Computed values

When monoclinic Ca$_2$SiF$_8$ [No. 12] is calculated with HSE06, the theoretical electronic band gap is 9.57 eV. When Ga on Al's site in CuAu-ordered GaAlN2 [P-4m2] (in the growth that favours it most) is calculated with r²SCAN with HSE06 band edges, the ΔE$_f$(q = 0) with the Fermi energy at the VBM is 0.05 eV. We ran MACE-MPA-0 (machine-learned potential) on Ta3VN5 [Cm] and found that its ΔH$_f$ is -1.07 eV per atom. We ran PBEsol on tetragonal Sc$_3$IrRuTl [No. 139] and found that its D(E) averaged from about 0.4 eV below to about 0.4 eV above E$_F$ is 0.382 states/eV per atom, its shear modulus (VRH average) is 61.63 GPa, its E$_{VRH}$ is 157.5 GPa, its maximum zone-centre vibrational frequency of the computational cell is 326.4 cm-1, its ΔE$_{mix}$ vs. P4/mmm Sc$_3$Ru$_2$Tl and P4/mmm Sc$_3$Ir$_2$Tl is -22.89 meV per atom and its Hill-averaged Poisson ratio is 0.278. When Ca3Ru4Ga4 [I-43m] is calculated with r2SCAN, the atomic volume is 20.1 Å³ per atom. We ran r²SCAN+rVV10 on monoclinic C$_4$H$_4$N$_8$O$_2$ [No. 14] and found that its energy above the convex hull is 351 meV per atom, its cohesive energy E$_c$ is 4.73 eV per atom and its crystal density is 1.88 g cm⁻³. We ran r2SCAN on Cu2BeSiSe4 [I-42m] and found that its Pugh's ratio B/G is 2.08, its longitudinal wave velocity is 4.96 km s⁻¹, its v$_t$ is 2.69 km s⁻¹, its average speed of sound is 3.00 km s⁻¹, its Debye temperature is 330 K and its κ$_{min}$ is 0.79 W/m·K. When a lanthanum vacancy defect (Vac$_\text{La}$) in La$_2$Hf$_2$O$_7$ pyrochlore is calculated with r²SCAN with HSE06 band edges, the zero-phonon line energy E$_{ZPL}$ for capture of an electron by the defect with charge -2 is 4.87 eV, the E$_{rel}$ (e⁻ capture at q = -2) is 1.40 eV, the average phonon energy for electron capture in charge state -2 is 46 meV, the lower-bound Huang-Rhys factor for capture of an electron by the defect with charge -2 is 30.3, the classical energy barrier to non-radiative electron capture by the defect in charge state -2 is 2.15 eV and the luminescence peak if a centre of charge -2 captures an electron radiatively is 3.47 eV. When hydrogen in an interstitial position (H$_\text{i}$) in 1T-HfS$_2$ [No. 164] is calculated with HSE06, the (−/+) CTL above the VBM is 1.67 eV and the (−/+) CTL below the CBM is 0.21 eV. When a sulfur atom occupying a phosphorus lattice site (S$_\text{P}$) in orthorhombic LaSi$_2$P$_6$ [No. 36] (Wyckoff position 8b at (0.21, 0.12, 0.04)) is calculated with HSE06 (remark: further charges may be stable), the (−/+) CTL above the VBM is 1.30 eV and the (−/+) CTL below the CBM is 0.15 eV. When the (011) surface of La3Mn4Sn4 [Immm] (ending in La over Mn, Sn, Sn and Mn) is calculated with r2SCAN, the WF is 3.06 eV. We ran HSE06 on tetragonal BaCo$_2$Sb$_2$ [No. 139] (remark: doubtful: it relaxed to a cell whose proportions differ from the given one's by over 8%) and found that its atomic volume is 24.6 Å³ per atom. When trigonal NbMo$_2$(10$\bar{1}$0) surface [No. 164] (3.9 Å slab) is calculated with PBEsol+DMFT, the largest long-lived d-shell local moment in the paramagnetic state is 0.178 μB, the maximum short-time (τ = 0) d-shell moment is 1.792 μB and the quasiparticle mass enhancement is 1.148. We ran HSE06 on Cd2PbAs4 [Pnma] and found that its theoretical minimum direct band gap is 0.21 eV. We ran r²SCAN+rVV10 on Cs3InSe3 [C2/m] and found that its electron density-of-states effective mass is 0.32 m_0, its effective density of states for electrons at room temperature is 4.5e+18 cm^-3, its energy separation between the two lowest conduction bands is 0.74 eV, its hole effective mass is 5.8 m_0, its hole density-of-states effective mass is 7.6 m_0 and its effective valence band density of states (300 K) is 5.2e+20 cm^-3. When hexagonal Y$_3$IrGa$_5$ [No. 189] is calculated with r2SCAN, the density of states at the Fermi level is 0.29 per eV per atom.